crystal  method  result
cubic Li2Te(111) grown on cubic BaSnO3(110)  r2SCAN+rVV10  work of separation per unit area 0.812 J/m²; shortest distance across the interface 1.83 Å; interface dipole potential -0.0253 eV
Pca21 ZrO2(100) on R-3m Sb2Te3(0001)  r2SCAN+rVV10  work of separation per unit area 0.346 J/m²; shortest distance across the interface 3.08 Å; interface dipole potential 0.579 eV
Pnma IrGe(101) on P63/mmc Ru(10-10)  r2SCAN+rVV10  work of separation per unit area 4.14 J/m²; shortest distance across the interface 2.41 Å; contact potential difference 0.219 eV
Re(0001)/RhSi(001) (FeSi type) stack  r2SCAN+rVV10  interface separation energy 4.15 J/m²; work of adhesion (capped at twice the metal surface energy) 4.15 J/m²; θc 73 °; interlayer distance at the interface 1.99 Å